First-principles data

Within r2SCAN, orthorhombic Cd₂O₅Sc₂ in Pbam is found to have an average volume per atom of 12.2 Å3/atom.

As substituting for Si (site 2 of 10) in GeSi10C in P3m1 (1 in 40) was studied in HSE06, where its calculated highest occupied to lowest unoccupied eigenvalue gap equals 0.000 eV.

Ag3IrAu2 in P4/mmm was studied in HSE06, where its density of states N(E) averaged over approximately EF ± 0.2 eV equals 0.534 states/eV per atom.

The H interstitial in orthorhombic AlCuSSe in I2₁2₁2₁ (growth conditions giving the lowest defect formation energy) was studied in r2SCAN with HSE06 band edges, where its defect formation energy E^f for a mid-gap Fermi level equals 1.77 eV.

YBi2O4At in P4/mmm was studied in r2SCAN shifted to the HSE06 gap + SOC, where its index of refraction at 589 nm for light polarized perpendicular to the c-axis equals 2.81 and its RI at 589 nm (along c) equals 2.86.

Within r2SCAN, HfCu6Zn5 in Cmmm is found to have a calculated band gap including spin-orbit coupling of 0.00 eV.

Within TM, trigonal ordered HgS₀.₂₅Se₀.₂₅Te₀.₅ in P3m1 is found to have an average volume per atom of 31.1 Å3/atom.

Within r2SCAN+rVV10, Pt(001) deposited on KTaO₃(110) is found to have an equilibrium interface separation deq of 1.89 Å.

Within r2SCAN+rVV10, trigonal Cl₆CsKPu in P3̄1c is found to have a calculated minimum vertical gap between the valence and conduction bands of 1.27 eV and a calculated band gap including spin-orbit coupling of 1.16 eV.

La2AgCuSi2 in P-6m2 was studied in PBEsol, where its ν (Hill average) equals 0.277, its polycrystalline longitudinal elastic wave velocity vl equals 4.783 km s⁻¹, its transverse sound velocity vt of the polycrystalline aggregate equals 2.657 km s⁻¹ and its Debye temperature ΘD from the average sound velocity equals 315.5 K.

Cs2RbYF6 in Fm-3m was studied in HSE06, where its high-frequency dielectric constant equals 2.06, its index of refraction equals 1.44, its double refraction equals 0.000, its optical reflectivity at photon energies below Eg equals 0.032 and its optical polarizability equals 14.1 Å³ per formula unit.

orthorhombic CoCrNi₆ in Amm2 was studied in r2SCAN, where its average volume per atom equals 10.8 Å3/atom.

Within HSE06 + SOC, electrons in the conduction band of rhombohedral Ru₃Sb₂Zr₂ in R3m is found to have a Seebeck coefficient at 300 K and a carrier concentration of 1e+18 cm⁻³ of -792 μV K⁻¹, a Seebeck coefficient at 300 K and a carrier concentration of 1e+19 cm⁻³ of -593 μV K⁻¹, a Seebeck coefficient at 300 K and a carrier concentration of 1e+20 cm⁻³ of -396 μV K⁻¹ and a Seebeck coefficient at 300 K and a carrier concentration of 1e+21 cm⁻³ of -205 μV K⁻¹.

Within r2SCAN+rVV10, monoclinic Br₆CaIr in C2/m is found to have a saturation magnetization of 0.044 T.

Within r2SCAN, triclinic Cs₂Li₂O₄Ti in P1̄ (at a temperature of 300 K) is found to have a frequency at 50% cumulative lattice thermal conductivity of 34 cm-1 and a frequency at 90% cumulative lattice thermal conductivity of 190 cm-1.

Within r2SCAN+D3(BJ), monoclinic AsS₃Zn in C2/m ((001) biaxial strain, ε = +1%) is found to have an elastic strain energy of 1.943 meV per atom and an avg. in-plane stress (+ = tension) of 1.484 GPa.

Within DD-r2SCANH, monoclinic NiP₂ (with r2SCAN cell and atomic positions) is found to have a calculated band gap Eg of 0.77 eV. Experiment gives it an optical gap of 0.73 eV (298 K).

Yb2Pt(BO3)2 in P-1 was studied in r2SCAN, where its DOS at EF with SOC equals 0.73 per eV per atom.

Within r2SCAN, tetragonal Pd₁₂Pt₃Zn in P4/mmm is found to have a net magnetization of 0.25 μB/atom.

A Zr substitutional on Zn in chalcopyrite P₂SnZn (substituted fraction x = 1/10) was studied in PBEsol, where its net spin magnetic moment per cell equals 1.922 Bohr magnetons and its highest spin magnetic moment among all atomic sites equals 0.564 Bohr magnetons.

Mg2Cd2HgSSe4 in Pm was studied in PBEsol, where its average volume per atom equals 26.8 Å3/atom.

Within HSE06, holes in orthorhombic BrDyS in Pmmn is found to have a highest power factor normalised by the relaxation time at 300 K of 8.5 ×10¹⁰ W/(m K² s), a highest power factor normalised by the relaxation time at 600 K of 20 ×10¹⁰ W/(m K² s) and a highest power factor normalised by the relaxation time at 900 K of 39 ×10¹⁰ W/(m K² s).

tetragonal AgCuHf₂ in P4mm was studied in PET-MAD-S 1.6 (machine-learned potential), where its lowest zone-centre optic mode frequency (negative when imaginary) equals 111.9 cm-1.

Hf2ZnN in R-3m was studied in WC, where its density of states N(E) averaged over approximately EF ± 0.4 eV equals 0.416 states/eV per atom.